Simulation summary

UB2 in P6/mmm; r2SCAN meta-GGA; R(450 nm): 57 %; R(550 nm): 63 %; R(633 nm): 64 %; R(650 nm): 63 %